Task: estimate the r2SCAN result for v_Ca× in trigonal ordered Sr₀.₅Ca₀.₅ZnSi [#164] (24-atom cell).
Answer: mean outward shift of the defect site's first shell of neighbours -0.036 Å and largest shift of a host atom 0.110 Å

Q: What does PBEsol give for Pb substituting for In in AuCu4In [F-43m] (1 in 4)?
A: The density of states within about 0.4 eV of the Fermi level is 0.350 states/eV per atom.